{"formula": "Mg₄Al₆Te₁₃", "sg": "I-43m, cubic", "xc": "r2SCAN+rVV10", "volume of the conventional unit cell (Z = 2) [Å³]": 1688}
{"formula": "CsSbSTe", "sg": "R3m, rhombohedral", "xc": "SevenNet-l3i5 (machine-learned potential)", "conventional cell volume (hexagonal axes, Z = 3) [Å³]": 420.9}
{"formula": "MnPt₇Si₂", "sg": "I4/mmm, tetragonal", "xc": "DFT (r2SCAN)", "remark": "not the ground state", "unit-cell volume (Z = 2) [Å³]": 305.9}
{"formula": "PdNi3", "sg": "Pmmm", "xc": "EAM (force field)", "cell volume [Å³]": 48.15, "number of atoms in the cell": 4}